Simulation summary

Compound & Symmetry & System & Functional & Remark & Result & measured \\
\hline
olivine-type NaHoGeO4 & - & - & DFT-r2SCAN & - & mass density 5.64 g/cm3; energy relative to competing phases -35 meV atom⁻¹ & - \\
GaTiO & P4/nmm & - & DFT-r2SCAN & - & mass density 5.269 g/cm3; mean nearest-neighbour (NN) spacing 1.826 Å; a 3.683 Å; lattice constant c 6.207 Å; ⟨dNN⟩ (Ga site, 5-fold coordination) 2.499 Å & - \\
AgIn3Sb2Te2 & P-4m2 & - & r2SCAN+rVV10 & - & mass density 5.79 g/cm3; energy relative to competing phases 12 meV atom⁻¹; atomization energy per atom 2.97 eV/atom & - \\
1T-tantalum ditelluride & P-3m1 & - & vdW-DF3-opt2 & - & mass density 9.08 g/cm3; energy relative to competing phases 50 meV atom⁻¹; N(EF) 0.64 per eV per atom & TaTe2 (monoclinic, C2/m): density = 9.4 g/cm³ (298 K) \\
Dy2Fe14Al3 & R-3m & - & DFT-r2SCAN & - & mass density 7.37 g/cm3 & - \\
cubic perovskite SrNbO3 & Pm-3m & - & DFT-r2SCAN & - & mass density 5.76 g/cm3; energy relative to competing phases 4 meV atom⁻¹; atomization energy per atom 6.44 eV/atom; N(EF) 0.24 per eV per atom & - \\
amorphous (Ta2O5)0.399(HfO2)0.601 & - & - & r2SCAN+rVV10 & a learned potential made the glass & ρ 8.219 g/cm3; Young's modulus 114.504 GPa; average cation coordination 5.951; average bond length 2.024 Å; energy of formation from the elements -3.297 eV/atom & - \\
amorphous Ag21Te79 (at.%) & - & - & r2SCAN+rVV10 & a learned potential made the glass & ρ 6.54 g/cm3 & - \\
MnCdSe2 & P-3m1 & 3 + 3 superlattice & DFT-PBEsol & not the ground state & mass density 6.636 g/cm3; mean nearest-neighbour (NN) spacing 2.703 Å; a 3.887 Å; lattice constant c 18.67 Å; average bond length from Cd to its 6 closest atoms 2.820 Å; average bond length from Mn to its 6 closest atoms 2.647 Å & - \\
LaPt3P & P4mm & - & DFT-PBEsol & - & mass density 14.00 g/cm3; mean nearest-neighbour (NN) spacing 2.461 Å; a 4.048 Å; lattice constant c 5.466 Å; ⟨dNN⟩ (La site, 16-fold coordination) 3.246 Å & - \\
Sc2RuAl3 & P63/mmc & - & r2SCAN+rVV10 & - & mass density 4.41 g/cm3; energy relative to competing phases -56 meV atom⁻¹; atomization energy per atom 5.08 eV/atom; N(EF) 0.64 per eV per atom & - \\
T2-phase Ta5GeB2 & - & - & DFT-r2SCAN & - & mass density 14.64 g/cm3; energy relative to competing phases -45 meV atom⁻¹; atomization energy per atom 7.66 eV/atom; N(EF) 0.30 per eV per atom & - \\